Calculated properties

Sr2K3TlO4 (space group Cm); rVV10; conventional cell volume 433.3 Å³; number of formula units Z 2